DFT results

## In2BiSbS6 (space group Pmn21, no. 31)
MACE-MPA-0 (machine-learned potential) results
unit-cell volume (20 atoms): 512.4 Å³

## MgBeGe2As2P2 (space group C2, no. 5)
r2SCAN results
unit-cell volume (Z = 2): 334.4 Å³

## CsRbTe (space group P42/mmc, no. 131)
r2SCAN results
unit-cell volume: 338.3 Å³
number of atoms in the cell: 6

## Ti2WC3 (space group C2/m, no. 12)
r2SCAN results
unit-cell volume: 243.4 Å³
number of atoms in the cell: 24

## Nb4AsP3 (space group C2, no. 5)
PBE results
unit-cell volume: 262.8 Å³
number of formula units Z: 2
volume per atom: 16.43 Å³

## InZrF7 (space group P21, no. 4)
PBE results
unit-cell volume (Z = 2): 259.0 Å³

## CoPt3Ni2Ta3 (space group Imm2, no. 44)
r2SCAN results
unit-cell volume: 275.5 Å³
number of formula units Z: 2

## LaBi2Sn3O6Br3 (space group Cm, no. 8)
HSE06 results
unit-cell volume: 606.9 Å³
number of atoms in the cell: 30
volume per atom: 20.23 Å³

## C7H9NO2S (space group P1)
HSE06+D3 results
unit-cell volume (Z = 2): 386.0 Å³

## FeOF (iron oxyfluoride) (space group Pmmn, no. 59)
r2SCAN+rVV10 results
unit-cell volume (6 atoms): 65.16 Å³
volume per atom: 10.86 Å³

## RbCdSb (space group P4/nmm, no. 129)
r2SCAN+rVV10 results
unit-cell volume (Z = 2): 201.4 Å³

## thenardite (Na2SO4) (space group Fddd)
r2SCAN+D4 results
unit-cell volume (Z = 8): 690.0 Å³

## CuAl2 (space group I4/mmm)
PET-OMat-S (machine-learned potential) results
unit-cell volume (Z = 2): 87.01 Å³

## Al(OH)3 (space group R3c)
r2SCAN+D4 results
unit-cell volume (hexagonal axes, Z = 6): 283.9 Å³

## Co3Rh2PtNi2 (space group Cm, no. 8)
PET-OMat-S (machine-learned potential) results
unit-cell volume (16 atoms): 199.2 Å³
volume per atom: 12.45 Å³

## Ag2CdGeSSe3 (space group P1)
HSE06 results
unit-cell volume (Z = 2): 412.0 Å³